Crystal, Space group, Theory, CIE 1976 lightness, a* coordinate in CIELAB color space, CIELAB b*, C*
Ag3Zn, I4/mmm, r2SCAN meta-GGA, 96, -5, 26, 26